{"compound": "KSi2O3N", "space_group": "#182", "method": "r2SCAN, harmonic", "zero-point energy (ZPE) calculated with r2SCAN [meV per atom]": 92.0, "harmonic vibrational entropy at 298 K from r2SCAN [J/(mol K)]": 116.2}